First-principles data

1. Ca1 In1 Pt2 Sn1 [P2₁/m]: r2SCAN mean Bader basin volume (Ca) 14.9 Å³, mean Bader basin volume (Pt) 27.9 Å³, mean Bader basin volume (In) 21.3 Å³, mean Bader basin volume (Sn) 20.6 Å³
2. MgBeSnPbAs4 [P1]: r2SCAN (remark: doubtful: it includes the strain energy of another functional's geometry) energy relative to the I-4 order -6.133 meV/atom